Calculated properties

Compound; Space group; Theory; Cv (T = 50 K) [J/(mol K)]; Cv (T = 100 K) [J/(mol K)]; Cv (T = 200 K) [J/(mol K)]; Cv (T = 298 K) [J/(mol K)]; Cv (T = 600 K) [J/(mol K)]; Cv (T = 1000 K) [J/(mol K)]; measured
MnO₄Rb; Pnma, No. 62; r2SCAN; 48.6; 70.2; 95.4; 111.0; 134.4; 143.4; -
Na(C₂H₅O₂N)(NO₃); Cc, No. 9; r2SCAN; 57; 100; 142; 174; 250; 303; -
rock-salt HfC; Fm-3m; r2SCAN; 6.4; 17.0; 29.8; 37.6; 46.0; 48.4; heat capacity = 36.2 J/(mol K) (ceramic)
CuHfS₃Tl; Cmcm, No. 63; r2SCAN; 54.6; 93.0; 128.4; 139.2; 147.0; 148.8; -
Al₂SiTe; I-42d, No. 122; r2SCAN+rVV10; 23.6; 48.8; 76.8; 87.6; 96.4; 98.4; -
N₂S₃Y₄; C2/m, No. 12; r2SCAN; 36.9; 101.7; 167.4; 193.5; 215.1; 221.4; -
spodumene (AlLiO₆Si₂); -; r2SCAN; 11; 46; 115; 158; 215; 235; heat capacity = 76 cal/(mol K) for Li2Al2Si4O12 (spodumene, 298 K)
BGd₃O₉W; P6₃, No. 173; r2SCAN; 48; 116; 204; 255; 315; 335; -
GeNi₂Zn₃; Fd-3m, No. 227; r2SCAN; 48.0; 99.0; 132.6; 141.6; 147.6; 148.8; -
CoI₂O₆; P2₁, No. 4; r2SCAN; 39.6; 89.1; 145.8; 175.5; 208.8; 218.7; -
N₂Sr₂Zn; I4/mmm, No. 139; r2SCAN; 28.5; 65.0; 95.5; 107.5; 119.5; 122.5; -
CsO₆PuTe; Imma, No. 74; r2SCAN; 47.7; 90.0; 148.5; 179.1; 210.6; 218.7; -
BaBi2Nb2O9; Cmc21; r2SCAN; 62; 137; 234; 281; 328; 342; -
FHfN; P2₁/c, No. 14; r2SCAN; 10.5; 27.6; 47.7; 58.2; 69.6; 72.9; -
Cl₄SSm₂; C2/c, No. 15; r2SCAN; 56.7; 114.1; 154.0; 164.5; 172.2; 173.6; -
O₄PtSn; I4₁md, No. 109; r2SCAN; 14.4; 44.4; 84.0; 108.0; 136.2; 144.6; -
MgNb₄O₁₀; P1, No. 1; r2SCAN; 27; 98; 216; 279; 345; 363; -
Cl₄CuRb₂; Cmce, No. 64; r2SCAN+rVV10; 78.4; 129.5; 160.3; 167.3; 172.9; 174.3; -
eta-carbide CMo₆Ni₆; -; r2SCAN; 51; 160; 256; 289; 315; 321; -
CrInSe₄Zn; Imma, No. 74; r2SCAN; 55.3; 116.9; 156.1; 165.9; 172.2; 173.6; -
Al₂GeH₂O₆; C2/c, No. 15; r2SCAN; 9; 42; 116; 165; 226; 248; -
AsBa₂SbZn; P2₁/m, No. 11; r2SCAN+rVV10; 67.0; 101.5; 118.0; 121.5; 124.0; 124.5; -
O₁₄P₄Sn₃; P2₁/c, No. 14; r2SCAN; 69; 153; 269; 342; 452; 494; -
O₅PdTe₂; C2/c, No. 15; r2SCAN+rVV10; 35.2; 77.6; 129.6; 156.8; 186.4; 194.4; -
La₂LiNbO₆; P2₁/c, No. 14; r2SCAN; 37; 91; 165; 201; 235; 244; -
Cu₂O₄Zn; I4₁/a, No. 88; r2SCAN; 17.5; 54.6; 105.0; 133.0; 161.7; 169.4; -
CaRh2; Fd-3m; r2SCAN; 24.6; 51.6; 67.5; 71.4; 73.8; 74.4; -
Ca3(SeO4)(TeO3)2; P21; r2SCAN; 70; 157; 256; 309; 368; 387; -
TeS2; C2; r2SCAN+rVV10; 27.0; 45.9; 63.0; 68.7; 73.2; 74.1; -
B₂O₁₆PdS₄; P-1, No. 2; r2SCAN+rVV10; 60; 129; 242; 329; 472; 529; -
Ca₄MnO₅; I4/m, No. 87; r2SCAN+U; 22; 87; 175; 210; 239; 245; -
Fe₅K₇S₁₀; C2/c, No. 15; r2SCAN+rVV10; 169; 334; 466; 506; 537; 546; -